| Compound | Symmetry | Method | Result |
|---|---|---|---|
| RaPdCl6 | R-3m | hybrid DFT (HSE06) | computed energy gap 1.79 eV |
| tetragonal MnAu₂ | No. 139 | DFT (r2SCAN) | 298 K rms displacement ⟨u_c²⟩^(1/2) of manganese atoms 0.095 angstrom; Mn RMS displacement ⊥ c at 298 K 0.092 angstrom; 298 K rms displacement ⟨u_c²⟩^(1/2) of gold atoms 0.086 angstrom; Au RMS displacement ⊥ c at 298 K 0.103 angstrom |
| Bi₄Ge₃O₁₂(110) (I4̄3d)/NaLuS₂(101̄1) (R3̄m) heterojunction | - | r2SCAN+rVV10 with HSE06 band edges | VBO (film relative to the substrate) -1.75 eV; CBO (film relative to the substrate) -0.418 eV |
| tetragonal Pt₆CuSb | No. 123 | DFT (r2SCAN) | maximum ρλ over the transport axes 12.0 ×10⁻¹⁶ Ω m² |